Computed values

bismuth oxyselenide in C2/c, Oᵢ
functional: HSE06
(+2/0) CTL above the VBM: 0.73 eV
(+2/0) CTL below the CBM: 0.89 eV
(0/-2) CTL above the VBM: 1.25 eV
(0/-2) CTL below the CBM: 0.36 eV